DFT results

At the r2SCAN+rVV10 shifted to the HSE06 gap level, PbIBr [Pnma] shows a photon energy at which the direct absorption coefficient reaches 1 μm⁻¹ of 3.45 eV, a calculated absorption onset relative to the band gap of 0.19 eV, a photon energy at which the direct absorption coefficient reaches 10 μm⁻¹ of 3.60 eV, a direct absorption coefficient at 589 nm of 0.00 per μm and a η_max of an ideal 0.5 μm thick solar cell (direct transitions only) of 1.4 %.

According to r2SCAN+rVV10 shifted to the HSE06 gap, Cs4SrCl6 [R-3c] has a photon energy at which the direct absorption coefficient reaches 1 μm⁻¹ of 6.41 eV, a calculated absorption onset relative to the band gap of 0.03 eV, a photon energy at which the direct absorption coefficient reaches 10 μm⁻¹ of 7.24 eV, a direct absorption coefficient at 589 nm of 0.00 per μm and a η_max of an ideal 0.5 μm thick solar cell (direct transitions only) of 0.0 %.

At the r2SCAN shifted to the HSE06 gap level, CsBaSiO3(OH) [P2_1, no. 4] shows a photon energy at which the direct absorption coefficient reaches 1 μm⁻¹ of 6.16 eV, a calculated absorption onset relative to the band gap of 0.82 eV, a photon energy at which the direct absorption coefficient reaches 10 μm⁻¹ of 6.90 eV, a direct absorption coefficient at 589 nm of 0.00 per μm and a η_max of an ideal 0.5 μm thick solar cell (direct transitions only) of 0.0 %.

At the r2SCAN+rVV10 shifted to the HSE06 gap level, Li2SrHfCl8 [P-1, no. 2] shows a photon energy at which the direct absorption coefficient reaches 1 μm⁻¹ of 5.24 eV, a calculated absorption onset relative to the band gap of 0.28 eV, a photon energy at which the direct absorption coefficient reaches 10 μm⁻¹ of 5.61 eV, a direct absorption coefficient at 589 nm of 0.00 per μm and a η_max of an ideal 0.5 μm thick solar cell (direct transitions only) of 0.0 %.

According to r2SCAN shifted to the HSE06 gap + SOC, BaPbSi2O6 [Cmcm, no. 63] has a photon energy at which the direct absorption coefficient reaches 1 μm⁻¹ of 5.42 eV, a calculated absorption onset relative to the band gap of 0.49 eV, a photon energy at which the direct absorption coefficient reaches 10 μm⁻¹ of 5.59 eV, a direct absorption coefficient at 589 nm of 0.00 per μm and a η_max of an ideal 0.5 μm thick solar cell (direct transitions only) of 0.0 %.

According to r2SCAN shifted to the HSE06 gap, InGaWO6 [P-31c, no. 163] has a photon energy at which the direct absorption coefficient reaches 1 μm⁻¹ of 4.31 eV, a calculated absorption onset relative to the band gap of 0.22 eV, a photon energy at which the direct absorption coefficient reaches 10 μm⁻¹ of 4.53 eV, a direct absorption coefficient at 589 nm of 0.00 per μm and a η_max of an ideal 0.5 μm thick solar cell (direct transitions only) of 0.0 %.

According to r2SCAN+rVV10 shifted to the HSE06 gap, SeOCl2 [P2_1/c, no. 14] has a photon energy at which the direct absorption coefficient reaches 1 μm⁻¹ of 4.39 eV, a calculated absorption onset relative to the band gap of 0.05 eV, a photon energy at which the direct absorption coefficient reaches 10 μm⁻¹ of 4.54 eV, a direct absorption coefficient at 589 nm of 0.00 per μm and a η_max of an ideal 0.5 μm thick solar cell (direct transitions only) of 0.0 %.

According to r2SCAN+U+rVV10 shifted to the HSE06 gap, PbV2Cl6 [P-31m, no. 162] has a photon energy at which the direct absorption coefficient reaches 1 μm⁻¹ of 3.51 eV, a calculated absorption onset relative to the band gap of 0.13 eV, a photon energy at which the direct absorption coefficient reaches 10 μm⁻¹ of 3.79 eV, a direct absorption coefficient at 589 nm of 0.00 per μm and a η_max of an ideal 0.5 μm thick solar cell (direct transitions only) of 1.2 %.

According to r2SCAN+rVV10 shifted to the HSE06 gap, MoH5C9O3F3 [P1, no. 1] has a photon energy at which the direct absorption coefficient reaches 1 μm⁻¹ of 4.13 eV, a calculated absorption onset relative to the band gap of 0.00 eV, a photon energy at which the direct absorption coefficient reaches 10 μm⁻¹ of 4.18 eV, a direct absorption coefficient at 589 nm of 0.00 per μm and a η_max of an ideal 0.5 μm thick solar cell (direct transitions only) of 0.0 %.

At the r2SCAN+rVV10 shifted to the HSE06 gap level, GaAlS3 [Cmc2_1, no. 36] shows a photon energy at which the direct absorption coefficient reaches 1 μm⁻¹ of 3.99 eV, a calculated absorption onset relative to the band gap of 0.49 eV, a photon energy at which the direct absorption coefficient reaches 10 μm⁻¹ of 4.67 eV, a direct absorption coefficient at 589 nm of 0.00 per μm and a η_max of an ideal 0.5 μm thick solar cell (direct transitions only) of 0.1 %.

At the r2SCAN shifted to the HSE06 gap level, RaGa2SiS6 [P1, no. 1] shows a photon energy at which the direct absorption coefficient reaches 1 μm⁻¹ of 4.39 eV, a calculated absorption onset relative to the band gap of 0.39 eV, a photon energy at which the direct absorption coefficient reaches 10 μm⁻¹ of 4.62 eV, a direct absorption coefficient at 589 nm of 0.00 per μm and a η_max of an ideal 0.5 μm thick solar cell (direct transitions only) of 0.0 %.

At the r2SCAN+U shifted to the HSE06 gap level, CsCuFeF6 [P1, no. 1] shows a photon energy at which the direct absorption coefficient reaches 1 μm⁻¹ of 4.04 eV, a calculated absorption onset relative to the band gap of 0.02 eV, a photon energy at which the direct absorption coefficient reaches 10 μm⁻¹ of 4.88 eV, a direct absorption coefficient at 589 nm of 0.00 per μm and a η_max of an ideal 0.5 μm thick solar cell (direct transitions only) of 0.0 %.